Simulation summary

When Eu3(BH4)3(BO3) (space group Cmc2_1) is calculated with r2SCAN meta-GGA, the number of electrons in occupied 5d states per Eu atom is 0.9, the mean energy of the filled europium 5d states measured from the valence band edge is -6.86 eV, the number of electrons in occupied 4f states per Eu atom is 7.0, the mean energy of the filled europium 4f states measured from the valence band edge is -0.24 eV, the number of electrons in occupied 1s states per H atom is 1.0 and the mean energy of the filled hydrogen 1s states measured from the valence band edge is -7.25 eV.
When Ba3Ag2Ge2 (space group C2/m) is calculated with r2SCAN meta-GGA, the number of electrons in occupied 5p states per Ba atom is 6.0, the centre of gravity of the occupied Ba 5p states with respect to the Fermi energy is -13.92 eV, the number of electrons in occupied 4d states per Ag atom is 9.9, the centre of gravity of the occupied Ag 4d states with respect to the Fermi energy is -4.81 eV, the number of electrons in occupied 4s states per Ge atom is 1.7 and the centre of gravity of the occupied Ge 4s states with respect to the Fermi energy is -7.74 eV.
When V12NiPt3 (space group Pmmm) is calculated with r2SCAN meta-GGA, the number of electrons in occupied 3d states per V atom is 4.0, the centre of gravity of the occupied V 3d states with respect to the Fermi energy is -1.82 eV, the number of electrons in occupied 3d states per Ni atom is 8.7, the centre of gravity of the occupied Ni 3d states with respect to the Fermi energy is -2.57 eV, the number of electrons in occupied 5d states per Pt atom is 8.7 and the centre of gravity of the occupied Pt 5d states with respect to the Fermi energy is -4.92 eV.
We ran r2SCAN+rVV10 on Ag2InSe3 (space group Cc) and found that its number of electrons in occupied 4d states per Ag atom is 9.7, its centre of gravity of the occupied Ag 4d states with respect to the Fermi energy is -3.62 eV, its number of electrons in occupied 5s states per In atom is 1.0, its centre of gravity of the occupied In 5s states with respect to the Fermi energy is -6.16 eV, its number of electrons in occupied 5p states per In atom is 1.6 and its number of electrons in occupied 4p states per Se atom is 4.7.
We ran r2SCAN+rVV10 on La2NICl2 (space group C2/m) and found that its number of electrons in occupied 5p states per I atom is 5.3, its mean energy of the filled iodine 5p states measured from the valence band edge is -1.43 eV, its number of electrons in occupied 3p states per Cl atom is 5.3 and its mean energy of the filled chlorine 3p states measured from the valence band edge is -3.46 eV.
When Fr2NaGaF6 (space group R-3m) is calculated with r2SCAN meta-GGA, the number of electrons in occupied 4s states per Ga atom is 0.4, the mean energy of the filled gallium 4s states measured from the valence band edge is -4.41 eV, the number of electrons in occupied 4p states per Ga atom is 0.6, the mean energy of the filled gallium 4p states measured from the valence band edge is -2.63 eV, the number of electrons in occupied 2p states per F atom is 5.7 and the mean energy of the filled fluorine 2p states measured from the valence band edge is -0.99 eV.
We ran r2SCAN meta-GGA on Y4AuGe8 (space group Pmm2) and found that its number of electrons in occupied 4d states per Y atom is 2.1, its centre of gravity of the occupied Y 4d states with respect to the Fermi energy is -2.61 eV, its number of electrons in occupied 5d states per Au atom is 9.5, its centre of gravity of the occupied Au 5d states with respect to the Fermi energy is -5.78 eV, its number of electrons in occupied 4s states per Ge atom is 1.4 and its centre of gravity of the occupied Ge 4s states with respect to the Fermi energy is -8.44 eV.
We ran r2SCAN meta-GGA on ZnIn (space group P6_3/mmc) and found that its number of electrons in occupied 3d states per Zn atom is 9.9, its centre of gravity of the occupied Zn 3d states with respect to the Fermi energy is -7.83 eV, its number of electrons in occupied 5s states per In atom is 1.5, its centre of gravity of the occupied In 5s states with respect to the Fermi energy is -5.17 eV, its number of electrons in occupied 5p states per In atom is 2.4 and its centre of gravity of the occupied In 5p states with respect to the Fermi energy is -3.16 eV.